Q: What does r2SCAN, static, by perturbation theory give for AlIn₂N₃ in Cmc2₁, No. 36?
A: The zero-frequency NLO coefficient d for co-polarized fields, maximized over direction is 5.37 pm/V and the zero-frequency second-order non-linear optical coefficient d of the powder is 2.79 pm/V.